Simulation summary

K5CuPoO2 (space group P4/mmm) was studied in r2SCAN+rVV10, where its energy above hull equals 0.0 meV/atom, its cohesive energy equals 3.07 eV/atom, its density equals 3.21 g/cm³ and its formation energy with spin-orbit coupling equals -1.167 eV/atom.
Mn2O4B (space group P21/c) was studied in r2SCAN+U, where its energy above hull equals 0.0 meV/atom and its density equals 4.25 g/cm³.
Within r2SCAN+rVV10, Ba3Cs2I8 (space group C2/m) is found to have an energy above hull of 106 meV/atom, a cohesive energy of 3.44 eV/atom, a density of 3.68 g/cm³ and a formation energy with spin-orbit coupling of -1.900 eV/atom.
Within r2SCAN+rVV10, InAcBaS4 (space group P21/m) is found to have an energy above hull of 64 meV/atom, a cohesive energy of 4.89 eV/atom, a density of 5.10 g/cm³ and a formation energy with spin-orbit coupling of -1.882 eV/atom.
WRb2Cl6 (space group C2/m) was studied in r2SCAN+U+rVV10, where its energy above hull equals 0.0 meV/atom and its density equals 3.85 g/cm³.
Within DFT (r2SCAN), Pt4SeS3 (space group P-4m2) is found to have an energy above hull of 14 meV/atom, a cohesive energy of 4.76 eV/atom, a density of 10.24 g/cm³ and a formation energy with spin-orbit coupling of -0.463 eV/atom.
Ca3Rb4Cl10 (space group I4/mmm) was studied in r2SCAN+rVV10, where its energy above hull equals 21 meV/atom, its cohesive energy equals 3.94 eV/atom and its density equals 2.56 g/cm³.
Sr6N2Te3 (space group R-3c) was studied in r2SCAN+rVV10, where its energy above hull equals 0.0 meV/atom, its cohesive energy equals 4.14 eV/atom, its density equals 4.87 g/cm³ and its formation energy with spin-orbit coupling equals -1.516 eV/atom.
Within r2SCAN+rVV10, LiMgBr3 (space group C2/m) is found to have an energy above hull of 30 meV/atom, a cohesive energy of 3.27 eV/atom and a density of 3.72 g/cm³.
TiK2TeS2 (space group Cmcm) was studied in r2SCAN+rVV10, where its energy above hull equals 0.0 meV/atom, its cohesive energy equals 4.04 eV/atom, its density equals 3.12 g/cm³ and its formation energy with spin-orbit coupling equals -1.465 eV/atom.
potassium metathiosilicate (space group P-1) was studied in r2SCAN+rVV10, where its energy above hull equals 0.0 meV/atom, its cohesive energy equals 3.96 eV/atom and its density equals 2.12 g/cm³.
CuSr2LiN2 (space group P42/mnm) was studied in DFT (r2SCAN), where its energy above hull equals 0.0 meV/atom, its cohesive energy equals 3.72 eV/atom and its density equals 4.29 g/cm³.